Simulation summary

[LDA] rhombohedral indium aluminum arsenide In₃AlAs₄ in R3m: unit-cell volume (hexagonal axes) = 628.3 Å³, number of formula units Z = 3, volume per atom = 26.18 Å³
[r2SCAN] cubic Ta-Mn-Co compound TaMnCo₂ in Fm3̄m: cell volume V (16 atoms) = 210.6 Å³
[r2SCAN+U] cubic MnO₆Pb₂Te in Fm3̄m: unit cell volume (Z = 4) = 531.2 Å³
[r2SCAN] monoclinic scandium indium aluminum nitride Sc₂In₂AlN₅ in C2/m: cell volume V = 227.3 Å³, number of formula units Z = 2
[LDA] ScTaO4 in I-4m2: unit cell volume = 152.9 Å³, number of atoms in the cell = 12
[r2SCAN+rVV10] monoclinic strontium lead bromide SrPbBr₄ in P2/m: conventional cell volume = 215.1 Å³, number of atoms in the cell = 6
[PET-OMat-S+D3(BJ) (machine-learned potential)] rhombohedral BiSbTe₃ in R3m: unit cell volume (hexagonal axes) = 493.3 Å³, number of formula units Z = 3
[r2SCAN+rVV10] tetragonal sodium iron aluminum hydride NaFeAlH₆ in P4₂/mmc: conventional cell volume (18 atoms) = 149.6 Å³